Computed values

formula  space group  method  result
Ca₂IrLa₂  P4/mmm, No. 123  mBEEF  volume of the unit cell (5 atoms) 184.1 Å³
AuFe₄Hf  F-43m, No. 216  HSE06  volume of the unit cell 350.8 Å³; number of atoms in the cell 24; volume per atom 14.62 Å³
KO₄Ru  I4₁/a, No. 88  HSE06  volume of the unit cell 424.3 Å³; number of atoms in the cell 24
AlB2-type B₂Zr  -  SOGGA  volume of the unit cell 30.10 Å³; number of formula units Z 1; volume per atom 10.03 Å³
In2BiAs  I-42d  PBEsol  volume of the unit cell (Z = 4) 522.6 Å³
NiAgPb4  P4/mmm  LDA  volume of the unit cell 145.9 Å³; number of formula units Z 1; volume per atom 24.32 Å³
LiRbS  P4/nmm, No. 129  PBEsol+D3(BJ)  volume of the unit cell 128.6 Å³; number of atoms in the cell 6; volume per atom 21.43 Å³
Mg₅SSe₃Te  Cm, No. 8  r²SCAN  volume of the unit cell 420.4 Å³; number of formula units Z 2; volume per atom 21.02 Å³
BiHf₂KO₆  P4mm, No. 99  r²SCAN  volume of the unit cell (10 atoms) 142.6 Å³; volume per atom 14.26 Å³
Al₃P₄Sb  P3m1, No. 156  PBEsol  volume of the unit cell 180.8 Å³; number of atoms in the cell 8
MnF₃·3H₂O  P2₁/c, No. 14  r2SCAN+U+rVV10  volume of the unit cell 481.0 Å³; number of atoms in the cell 52
Al₃CoSi₂Th₃  P-62m, No. 189  r²SCAN  volume of the unit cell (Z = 1) 186.5 Å³